DFT results

Q: What does HSE06+BSE give for Rb3RhH6 (Fm-3m) (under 3 GPa pressure)?
A: The reflectance at 589 nm is 10.93 % and the refractive index at 589 nm is 1.988.

Q: What does LAK give for TaTi3C2Ge2 (Pmm2)?
A: The reflectance at 589 nm is 46.82 %, the refractive index at 589 nm is 3.495, the extinction coefficient at 589 nm is 2.467, the refractive index at 193 nm is 1.627 and the extinction coefficient at 193 nm is 2.412.

Task: estimate the GGA-PBEsol result for TaRh (Pm-3m) (remark: doubtful: two programs disagree under PBEsol).
Answer: reflectance at 589 nm 39.30 %, extinction coefficient at 589 nm 1.955, refractive index at 193 nm 1.258 and extinction coefficient at 193 nm 2.782

Q: What does GGA-PBEsol give for Ta2Zn (Fmmm) (+1% strain applied along the [010] axis)?
A: The reflectance at 589 nm is 54.55 %, the refractive index at 589 nm is 3.035, the extinction coefficient at 589 nm is 3.230, the refractive index at 193 nm is 1.520 and the extinction coefficient at 193 nm is 2.591.

Q: What does r²SCAN give for NiRhAl4 (P3m1)?
A: The reflectance at 589 nm is 70.47 %, the refractive index at 589 nm is 2.075, the extinction coefficient at 589 nm is 4.318, the refractive index at 193 nm is 0.839 and the extinction coefficient at 193 nm is 2.150.

Q: What does r²SCAN give for Y4LuP5 (I4/m)?
A: The reflectance at 589 nm is 36.00 %, the refractive index at 589 nm is 3.277, the extinction coefficient at 589 nm is 1.480, the refractive index at 193 nm is 1.955 and the extinction coefficient at 193 nm is 2.022.

Q: What does GGA-PBEsol give for TiAuGeSi (P4/nmm)?
A: The reflectance at 589 nm is 62.34 %, the refractive index at 193 nm is 1.299 and the extinction coefficient at 193 nm is 2.507.

Q: What does WC give for CsInBiH (P3m1)?
A: The reflectance at 589 nm is 38.46 %, the refractive index at 589 nm is 3.683, the extinction coefficient at 589 nm is 1.416, the refractive index at 193 nm is 0.732 and the extinction coefficient at 193 nm is 1.242.